Co<sub>7</sub>Nb<sub>6</sub> μ phase by PBEsol+DMFT → γ 67.67 mJ/(mol K²)
GaRuCrV (space group F-43m) by PBEsol+DMFT → γ 35.692 mJ/(mol K²)